DFT results

NaSrNb3Te3O18 [P-3m1] by r2SCAN meta-GGA → unit cell volume 350.5 Å³, number of atoms in the cell 26, volume per atom 13.48 Å³
Bi3InS6 [R3m] by PET-OMat-S+D3(BJ) (machine-learned potential) → cell volume V (hexagonal axes, Z = 3) 739.9 Å³
BiF5 [P4bm] by r2SCAN+D4 → conventional cell volume (Z = 2) 184.8 Å³
CdPtIn [F-43m] by r2SCAN+rVV10+SOC → volume of the conventional unit cell 256.5 Å³, number of atoms in the cell 12
AuCrO2 [R-3m] by r2SCAN+U+rVV10 → unit-cell volume (hexagonal axes) 143.0 Å³, number of formula units Z 3
Hf2TiFe4Ge4 [Immm] by r2SCAN meta-GGA (remark: doubtful) → conventional cell volume 332.4 Å³, number of atoms in the cell 22
VTiSSe3 [Pm] by PBE+D3(BJ) → volume of the conventional unit cell 114.1 Å³, number of formula units Z 1
Ca3Cu3Al8 [C2/m] by r2SCAN meta-GGA → cell volume (28 atoms) 514.1 Å³